First-principles data

r²SCAN gives FeAl2 (Fddd) (at 300 K) a grain-interior phonon thermal conductivity parallel to a at 100 nm grain size of 12 W m⁻¹ K⁻¹, a lattice thermal conductivity along the b axis within a single 100 nm grain of 11 W m⁻¹ K⁻¹ and a grain-interior phonon thermal conductivity parallel to c at 100 nm grain size of 12 W m⁻¹ K⁻¹.
r²SCAN predicts that Hf<sub>6</sub>Al<sub>2</sub>N (Fm-3m) has a phonon energy at 50% accumulation of the 77 K electrical resistivity of 12 meV.
HSE predicts that Rb<sub>2</sub>AgGdF<sub>6</sub> (Fm-3m) has a calculated VBM–CBM gap of 4.53 eV.
HSE06 + SOC predicts that negative charge carriers (e⁻) in cubic SiP<sub>2</sub> has a S (600 K, doping 1e+18 cm⁻³) of 21 μV K⁻¹, a S (600 K, doping 1e+19 cm⁻³) of 21 μV K⁻¹, a S (600 K, doping 1e+20 cm⁻³) of 18 μV K⁻¹ and a S (600 K, doping 1e+21 cm⁻³) of -30 μV K⁻¹.
r²SCAN gives SrLaB<sub>12</sub> (Fm-3m) a compression modulus of 168 GPa.
r2SCAN+rVV10 gives C<sub>18</sub>H<sub>12</sub>N<sub>2</sub>O<sub>4</sub> (C2/c) an energy above the convex hull of 405 meV/atom, an energy of cohesion of 5.23 eV atom⁻¹ and a volumetric mass density of 1.48 g/cm3.
r²SCAN predicts that V<sub>5</sub>Mn (Cmmm) has an EFG tensor eigenvalue V<sub>zz</sub> for Mn of 2.44 ×10²¹ V/m², a manganese electric field gradient (EFG) asymmetry parameter of 0.04, a modulus of the manganese nuclear quadrupole coupling e²Qq/h of 19.5 MHz and a highest nuclear quadrupole resonance frequency of manganese of 5.84 MHz.
r²SCAN gives Ca<sub>3</sub>V<sub>2</sub>O<sub>3</sub>S<sub>4</sub> (P6<sub>3</sub>) a first moment of the normalized phonon density of states of 271 cm-1, a T<sub>D</sub> derived from the average phonon frequency of 520 K, a largest phonon DOS gap of 313 cm-1, a zero-point energy of 50.4 meV/atom and a mass-specific isochoric heat capacity at 298 K of 0.637 J/g·K.